Simulation summary

Task: estimate the TASK result for WCu5 [R32] (remark: another spin order may be lower).
Answer: total magnetic moment 1.35 μB per formula unit

Task: estimate the DFT-r2SCAN result for Ag2BeSiSe4 [Pc].
Answer: total magnetic moment 0.00 μB per formula unit

Q: What does DFT-r2SCAN give for Mo5Ge3C [P63/mcm]?
A: The total magnetic moment is 0.00 μB per formula unit.

Task: estimate the r²SCAN+rVV10 result for Cs3SiB11H2 [Cmcm].
Answer: total magnetic moment 0.00 μB per formula unit

Task: estimate the DFT-r2SCAN result for KEuW2O6 [Fm-3m].
Answer: total magnetic moment 6.87 μB per formula unit

Q: What does DFT-r2SCAN give for Mg4Zn4TeS7 [P-4m2]?
A: The total magnetic moment is 0.00 μB per formula unit.

Q: What does r²SCAN+D4 give for bismuth(III) azide [P-1]?
A: The total magnetic moment is 0.00 μB per formula unit.

Q: What does DFT-r2SCAN give for Ba4Hg5In3 [Pm]?
A: The total magnetic moment is 0.00 μB per formula unit.

Q: What does BEEF-vdW give for Ni3Co2 [Cmmm] (remark: another spin order may be lower)?
A: The total magnetic moment is 5.39 μB per formula unit.

Task: estimate the DFT-r2SCAN result for Pd8ZnSb2 [R-3c].
Answer: total magnetic moment 0.00 μB per formula unit

Q: What does DFT-r2SCAN give for CoNi4 [Immm] (remark: another spin order may be lower)?
A: The total magnetic moment is 4.66 μB per formula unit.

Task: estimate the DFT-r2SCAN result for Au2Al3Si [Pn-3m].
Answer: total magnetic moment 0.00 μB per formula unit

Task: estimate the DFT-r2SCAN result for Hf4TiN4 [I4/m] (remark: the magnetic order is undecided).
Answer: total magnetic moment 0.35 μB per formula unit

Task: estimate the DFT-r2SCAN result for Ag3BiRu2(SO4)6 [P-1].
Answer: total magnetic moment 0.00 μB per formula unit

Q: What does DFT-r2SCAN give for LaFe2Si [R3m]?
A: The total magnetic moment is 3.7 μB per formula unit.

Q: What does DFT-PBE give for Mg2FeTiO6 [R3]?
A: The total magnetic moment is 2.0 μB per formula unit.

Q: What does HSEsol give for KAlGe [Pnma]?
A: The total magnetic moment is 0.00 μB per formula unit.

Task: estimate the r²SCAN+U result for Ti2OF5 [Imm2].
Answer: total magnetic moment 1.00 μB per formula unit

Q: What does r²SCAN+rVV10 give for caesium hexafluorozirconate [P-3m1]?
A: The total magnetic moment is 0.00 μB per formula unit.

Q: What does DFT-r2SCAN give for LaAgBiSb3O11 [P23]?
A: The total magnetic moment is 0.00 μB per formula unit.

Q: What does WC give for CoPdNi2 [R3m]?
A: The total magnetic moment is 3.36 μB per formula unit.

Task: estimate the DFT-r2SCAN result for PtSe [Pm-3m].
Answer: total magnetic moment 0.00 μB per formula unit

Task: estimate the r²SCAN+rVV10 result for Rb3(SeH)Se [P21/c].
Answer: total magnetic moment 0.00 μB per formula unit

Q: What does TPSS give for MnPt7 [Fm-3m] (remark: not the ground state)?
A: The total magnetic moment is 5.39 μB per formula unit.

Task: estimate the TM result for Ni12In2AlGa [I4/mmm] (remark: another spin order may be lower).
Answer: total magnetic moment 3.18 μB per formula unit

Task: estimate the DFT-r2SCAN result for AuBe2 [I4/mmm].
Answer: total magnetic moment 0.00 μB per formula unit

Task: estimate the r²SCAN+rVV10 result for NaAg3Ti2Se6 [Cm].
Answer: total magnetic moment 0.00 μB per formula unit

Task: estimate the DFT-r2SCAN result for AgTe2 [Pa-3].
Answer: total magnetic moment 0.00 μB per formula unit

Task: estimate the DFT-r2SCAN result for BaMnWO6 [P312].
Answer: total magnetic moment 3.00 μB per formula unit

Q: What does PBE0 give for Hf2SiO6 [I-42m]?
A: The total magnetic moment is 0.00 μB per formula unit.

Q: What does r²SCANh give for Ti2SnO6 [P-31m]?
A: The total magnetic moment is 0.00 μB per formula unit.

Task: estimate the DFT-r2SCAN result for Rb6Cu3Mn2TaSe4S8 [Fddd] (remark: the magnetic order is undecided).
Answer: total magnetic moment 4.00 μB per formula unit